## Hf2ZrRu3 (P4/mmm, No. 123)
r2SCAN meta-GGA results
remark: metallic, and in good metals electrons carry most of the heat
electronic thermal conductivity by Wiedemann Franz at 300 K: 120 W/(m K)
bulk over shear modulus: 2.00
longitudinal sound speed: 5.27 km/s
transverse sound speed: 2.88 km/s
mean sound speed: 3.21 km/s
Debye temperature: 372 K
minimum lattice thermal conductivity: 0.93 W/(m K)